| formula | space group | case | method | entropy at 298.15 K [J/(mol K)] | measured |
|---|---|---|---|---|---|
| Ga3P2N | P3m1, no. 156 | - | PET-OMAD-S (machine-learned potential) | 150.66 | - |
| AlBN2 | R3m, no. 160 | - | GGA-PBEsol | 31.692 | - |
| cassiterite (SnO2) | - | initially in the rutile phase | PET-OMAD-S (machine-learned potential) | 56.97 | standard entropy = 49.04 J/(mol K) (298.15 K) |
| Al3P2Sb | P3m1, no. 156 | - | PET-OMAD-S (machine-learned potential) | 155.64 | - |
| Zn2STe | P3m1 | - | GGA-PBEsol | 144.32 | - |
| CaBGeH | P3m1, no. 156 | - | GGA-PBEsol | 71.36 | - |
| GaInBP3 | P3m1 | - | PET-OMAD-S (machine-learned potential) | 149.40 | - |
| AlB2-type YB2 | P6/mmm, no. 191 | P = 4 GPa | GGA-PBEsol | 44.79 | - |
| MoTaW2 | P4/mmm, no. 123 | - | GGA-PBEsol | 127.56 | - |
| ordered Ti0.5Hf0.5C | P4/mmm, no. 123 | - | PET-OMAD-S (machine-learned potential) | 34.66 | - |
| hexagonal close-packed Ag | - | - | PET-OMAD-S (machine-learned potential) | 41.67 | Ag (Fm-3m): standard entropy = 10.2 cal/(mol K) (298 K, heat capacity integration) |
| InBNSb | R3m, no. 160 | - | GGA-PBEsol | 93.92 | - |